MS-PBEl run on SnPdZr in P63mc finished: near-Fermi-level density of states (DOS, window half-width ≈ 0.2 eV) = 0.264 states/eV per atom
r2SCAN meta-GGA run on Ag8Au2Ga in C2/m finished: absorption cross section per particle volume (C_abs/V) for a small sphere immersed in water, 400 to 700 nm = 35 μm²/μm³, absorption cross section per particle volume (C_abs/V) for a small sphere immersed in water, 700 to 1350 nm = 1.2 μm²/μm³
r²SCAN+U+rVV10 run on MnPbGe2Cl8 in P-1 finished: energy above the ground-state hull = 59 meV atom⁻¹, mass per unit volume = 3.56 g/cm3, formation energy per atom including spin-orbit coupling = -1.114 eV/atom
HSE06 hybrid DFT run on SnBr2F2 in I4/mmm finished: calculated minimum direct energy gap = 2.59 eV, calculated band-gap energy (incl. SOC) = 2.43 eV
HISS run on C3Se8 in P-1, at 1 GPa finished: me* = 1.36 mₑ
r²SCAN+U+SOC run on TiGeO3 in I4/m, CB electrons finished: Seebeck coefficient at 900 K and a carrier concentration of 1e+18 cm⁻³ = -656 μV/K, Seebeck coefficient at 900 K and a carrier concentration of 1e+19 cm⁻³ = -458 μV/K, Seebeck coefficient at 900 K and a carrier concentration of 1e+20 cm⁻³ = -262 μV/K, Seebeck coefficient at 900 K and a carrier concentration of 1e+21 cm⁻³ = -76 μV/K
PBE+U run on V3SrBa2O9 in P1 finished: cell volume per atom = 13 Å^3/atom
PET-MAD-S 1.6 (machine-learned potential) run on MoRuNb2 in C2/m finished: shear modulus (VRH average) = 69.29 GPa, aggregate Young's modulus Y (VRH) = 184.0 GPa, Poisson's ratio νH in the Hill approximation = 0.328, aggregate compressional wave velocity VP = 5.256 km s⁻¹, polycrystalline transverse sound velocity = 2.661 km s⁻¹, Debye characteristic temperature from elastic data = 350.7 K
G₀W₀@r²SCAN run on zinc-blende GaAs in F-43m finished: one-shot GW band gap = 1.55 eV; vs experiment: band gap = 1.4 eV (cubic, 298 K)
r2SCAN meta-GGA run on CoLa4Ge in C2/c finished: net magnetization = 0.1 μB/atom
HSE06 hybrid DFT run on Tl2TmInBr6 in R3 (remark: 4f levels left out) finished: calculated minimum direct energy gap = 3.33 eV, calculated band-gap energy (incl. SOC) = 3.13 eV, calculated minimum direct band gap with spin-orbit coupling = 3.20 eV
r²SCAN+U run on Ni0.375Zn0.625TiO3 in R-3, chemically disordered alloy finished: mass per unit volume = 5.14 g/cm3, departure of the cell volume from Vegard's law (positive if larger) = 0.0 %